Simulation summary

Calculations on Rh2CdPbGe2 (space group Cm) with PBE yield a volume of the unit cell (12 atoms) of 224.5 Å³. With PBEsol, we obtain for Ca2PtSe (space group P4/mmm) a volume of the unit cell (Z = 1) of 98.06 Å³. With r²SCAN, we obtain for TiCuGe2 (space group I4/mmm) a volume of the unit cell (Z = 4) of 240.2 Å³ and a volume per atom of 15.01 Å³. With CHGNet 0.3.0 (machine-learned potential), we obtain for MgFe2TaO6 (space group R3) (remark: not the ground state) a volume of the unit cell (hexagonal axes, 30 atoms) of 335.9 Å³. Calculations on CaAsP (space group Pna21) with HSE06 yield a volume of the unit cell of 346.9 Å³, a number of formula units Z of 4 and a volume per atom of 28.91 Å³. Calculations on Rb6Na4Tl13 (space group Im-3) with r²SCAN+rVV10 yield a volume of the unit cell of 1564 Å³ and a number of atoms in the cell of 46. With HSE03, we obtain for carborundum (space group Imm2) a volume of the unit cell (Z = 6) of 129.7 Å³. With PBE, we obtain for Sc3Ir (space group Pm-3m) a volume of the unit cell of 78.68 Å³ and a number of atoms in the cell of 4. With PBE+D4, we obtain for chalcopyrite copper indium ditelluride a volume of the unit cell of 487.4 Å³ and a number of formula units Z of 4. Calculations on Sn3GeO8 (space group Immm) with MACE-MPA-0 (machine-learned potential) yield a volume of the unit cell (24 atoms) of 284.0 Å³. Calculations on MoPt2-type VPt2 with PBEsol yield a volume of the unit cell of 84.99 Å³ and a number of atoms in the cell of 6. Calculations on indium monophosphide with GFN1-xTB (tight binding) yield a volume of the unit cell (8 atoms) of 213.3 Å³ and a volume per atom of 26.66 Å³.